With r²SCAN+rVV10, we obtain for BiGaV$_{2}$S$_{6}$ in P2$_{1}$/m an effective hole mass parallel to a of 0.90 mₑ and a b-axis hole mass m$_{h}$,b of 2.2 mₑ. Calculations on HgZn$_{2}$Te$_{3}$ in P3m1 (applied [1$\bar{1}$00]–[11$\bar{2}$0] shear of +3.6%) with HSE06 (remark: without LO-TO splitting) yield a highest-frequency Γ mode without LO–TO splitting of 184 cm-1. With r²SCAN+rVV10, we obtain for Tl$_{2}$PbHgBr$_{4}$ in C2/m a V/N of 32.7 Å³ per atom. Calculations on Zr4GaC2S in P-6m2 with r2SCAN yield a lightness in the CIE L*a*b* color space of 72, a CIELAB a* (+ red, − green) of 0.00, a color parameter b* of 2 and a colour coordinate C* (CIELAB) of 2. Calculations on Zn on Sn's site in Zn2SnSiN4 in Pmn21 (in equilibrium with the phases into which the crystal would decompose) with r²SCAN with HSE06 band edges (remark: further charges may be stable) yield a formation energy with the Fermi level at midgap of 2.21 eV. With r2SCAN, we obtain for the SrIr$_{2}$O$_{6}$ (2$\bar{1}$$\bar{1}$4) surface in P$\bar{3}$1m (SrO (out of SrIr$_{2}$O$_{2}$) termination above 2 O, Ir$_{2}$O (out of SrIr$_{2}$O$_{2}$) and 2 O) a vertical relaxation of surface strontium (negative towards the centre of the slab) of -0.56 Å and a vertical relaxation of surface oxygen (negative towards the centre of the slab) of -0.18 Å. With r²SCAN+rVV10, we obtain for FeIn2S4 in I-42m a Weiss temperature of -41 K. Experiment gives FeIn2S4 (spinel, Fd-3m) a Curie-Weiss temperature of -122 K (magnetic susceptibility). With r2SCAN, we obtain for hcp Ru in P63/mmc (-1.6% biaxial strain in the (0001) plane) a (0001) out-of-plane strain of 0.928 %. Calculations on the TiO$_{2}$(100) [P4$_{2}$/mnm]/GeSe(100) [Pnma] heterointerface with r²SCAN+rVV10 with HSE06 band edges yield a ΔE$_{v}$ (TiO$_{2}$ relative to GeSe) of -2.74 eV and a ΔE$_{c}$ (TiO$_{2}$ relative to GeSe) of -0.70 eV. With r2SCAN, we obtain for Au$_{3}$Al in Immm a mean net atomic charge of Au from Bader analysis of -0.64 e and a mean net atomic charge of Al from Bader analysis of 1.92 e. Calculations on a neutral Au vacancy in MnAuSn in F-43m (Au-rich) with r2SCAN yield an energy of formation of 1.66 eV. Calculations on Al8N2P4SbAs in Fmm2 (+1.5% uniaxial strain along [001]) with HSE06 yield a calculated lowest direct band-gap energy E$_{dir}$ of 0.821 eV. Calculations on Al$_{\mathrm{Si}}$ in garnet-type Ca$_{3}$In$_{2}$Si$_{3}$O$_{12}$ with HSE06 (remark: further charges may be stable) yield an ε(+1/0) − E$_{v}$ of 0.43 eV, an E$_{c}$ − ε(+1/0) of 5.24 eV, an ε(0/-1) − E$_{v}$ of 0.99 eV and an E$_{c}$ − ε(0/-1) of 4.67 eV. Calculations on electrons in LaYCrN4 in P21/m with r²SCAN + SOC yield a Seebeck coefficient at 900 K and a carrier concentration of 1e+18 cm⁻³ of -726 μV K⁻¹, a Seebeck coefficient at 900 K and a carrier concentration of 1e+19 cm⁻³ of -528 μV K⁻¹, a Seebeck coefficient at 900 K and a carrier concentration of 1e+20 cm⁻³ of -330 μV K⁻¹ and a Seebeck coefficient at 900 K and a carrier concentration of 1e+21 cm⁻³ of -137 μV K⁻¹. With MACE-MPA-0 (machine-learned potential), we obtain for SrNi$_{2}$Ga$_{2}$ in Fddd a V/N of 19.3 Å³ per atom. With r²SCAN+rVV10, we obtain for Rb$_{2}$HgO$_{2}$(001) [I4/mmm]/AgIn$_{5}$Se$_{8}$(001) [P$\bar{4}$2m] a W$_{sep}$ of 0.371 J m⁻², a shortest film–substrate distance of 2.18 Å and an interfacial dipole shift of -1.62 eV.